{"compound": "Ca2Zn2Bi3", "space_group": "C2/m, monoclinic", "method": "r2SCAN+rVV10", "states at the Fermi level per eV per atom of its element (Ca 3d)": 0.008, "states at the Fermi level per eV per atom of its element (Zn 3d)": 0.001, "states at the Fermi level per eV per atom of its element (Bi 6s)": 0.001, "states at the Fermi level per eV per atom of its element (Bi 6p)": 0.031}
{"compound": "KNi2S2", "space_group": "I4/mmm", "method": "DFT (r2SCAN)", "shear modulus [GPa]": 30, "Young's modulus [GPa]": 75}
{"compound": "spinel CaY2S4", "system": "calculated at 600 K", "method": "r2SCAN+rVV10", "frequency below which heat is carried (50%) [cm-1]": 42, "frequency below which heat is carried (90%) [cm-1]": 126}
{"compound": "Pb(SeO3)2", "space_group": "P21/c, monoclinic", "system": "p-type transport", "method": "HSE06+SOC", "Seebeck coefficient at 600 K (doping 1e+18 per cm³) [μV/K]": 693, "Seebeck coefficient at 600 K (doping 1e+19 per cm³) [μV/K]": 494, "Seebeck coefficient at 600 K (doping 1e+20 per cm³) [μV/K]": 298, "Seebeck coefficient at 600 K (doping 1e+21 per cm³) [μV/K]": 117}